AlAg2IO6 in Fm-3m | r2SCAN | magnetic moment: 0.00 μB per atom
Tl2CsI2Cl in I4/mmm | r²SCAN+rVV10 | magnetic moment: 0.00 μB per atom